First-principles data

DFT (PBEsol) run on Ag1 Mg1 Sr2 (Amm2) finished: cell volume (8 atoms) = 270.9 Å³, volume per atom = 33.86 Å³
r2SCAN meta-GGA run on Sc2 Te1 (Pnma) finished: unit cell volume = 853.6 Å³, number of atoms in the cell = 36
r2SCAN+rVV10 run on YAg5Te4 (P-1) finished: cell volume = 526.4 Å³, number of atoms in the cell = 20
r2SCAN meta-GGA run on Cu2 Se2 Te2 W1 (Fmm2) finished: cell volume V (28 atoms) = 759.1 Å³
r2SCAN+U run on pyroxene-type FeGeO3 finished: unit cell volume = 459.2 Å³, number of formula units Z = 8, volume per atom = 11.48 Å³
r2SCAN+rVV10 run on TlInBi (P-6m2) finished: unit cell volume (Z = 1) = 87.84 Å³
r2SCAN meta-GGA run on Ga1 Nb6 Sn1 (Pm-3) finished: cell volume V = 143.6 Å³, number of atoms in the cell = 8
SevenNet-l3i5 (machine-learned potential) run on Hf1 O6 Pb2 Sr1 (Fm-3m) finished: volume of the conventional unit cell (40 atoms) = 683.7 Å³
DFT (PBEsol) run on 2H-CuGaO2 (P63/mmc) finished: unit cell volume = 87.53 Å³, number of formula units Z = 2, volume per atom = 10.94 Å³
r2SCAN+U run on Fe3GaRh2O9 (R-3c) finished: conventional cell volume (hexagonal axes, Z = 6) = 963.0 Å³
r2SCAN meta-GGA run on Ge3 Ni1 Pd5 (Amm2) finished: unit cell volume (Z = 2) = 261.9 Å³
r2SCAN+rVV10 run on As1 La1 Pt1 Sr1 (R3m) finished: volume of the unit cell (hexagonal axes, 12 atoms) = 347.2 Å³, volume per atom = 28.93 Å³
r2SCAN meta-GGA run on YBrF2 (R-3m) finished: conventional cell volume (hexagonal axes) = 434.9 Å³, number of formula units Z = 6, volume per atom = 18.12 Å³
DFT (PBEsol) run on Al2 Nb1 Rh1 (P4/mmm) finished: conventional cell volume (Z = 1) = 58.94 Å³
r2SCAN meta-GGA run on Ba2 La2 Se5 (Cmce) finished: unit-cell volume (36 atoms) = 1106 Å³
r2SCAN meta-GGA run on NaCl-type BaS finished: volume of the unit cell (8 atoms) = 264.8 Å³, volume per atom = 33.10 Å³